Crystal; Symmetry; Functional; Remark; Result
orthorhombic Ge3Nb4; Pnma, #62; DFT (r2SCAN); -; total magnetic moment per formula unit 0.00 μB
hexagonal IRhTe; P63mc, #186; r2SCAN+rVV10; -; net moment per formula unit 0.00 μB
tetragonal Cl10Cs6CuZn; I-42m, #121; DFT (PBEsol); another spin order may be lower; magnetic moment per formula unit 1.00 μB
tetragonal Cu9Ga4Li2NiS16; P-42m, #111; DFT (r2SCAN); -; magnetic moment 0.00 μB/formula unit
MoNi8; I4/mmm; DFT (r2SCAN); -; total magnetic moment 1.74 μB per formula unit
NbNiSi; Pnma; DFT (r2SCAN); -; net magnetic moment 0.00 μB per formula unit
monoclinic F5O2Sn; C2, #5; r2SCAN+rVV10; -; net magnetic moment 1.00 μB per formula unit
tetragonal CrInRh2; I4/mmm, #139; hybrid DFT (HSE06); -; total magnetic moment 0.00 μB per formula unit
orthorhombic ZnSnP2 (zinc tin phosphide); Pmc21, #26; hybrid DFT (HSE06); -; total spin moment 0.00 μB/formula unit
Mo6MnFeAl4C4; Cm; DFT (r2SCAN); another spin order may be lower; total magnetic moment per formula unit 2.94 μB
Na2FeAuF6; I4/mmm; r2SCAN+U; -; total spin moment 0.00 μB/formula unit
hexagonal H2NbSe4Ta; P-6m2, #187; r2SCAN+rVV10; -; net moment per formula unit 0.00 μB
rhombohedral CMn2O; R-3m, #166; DFT (PBE); another spin order may be lower; magnetic moment per formula unit 5.62 μB
tetragonal GePd3; I4/mcm, #140; DFT (r2SCAN); -; total magnetic moment 0.00 μB/formula unit
CaSn4; Cmcm; DFT (r2SCAN); -; net moment per formula unit 0.00 μB
rhombohedral As2BaCo2O8; R-3, #148; DFT (PBE); -; net magnetic moment 6.00 μB per formula unit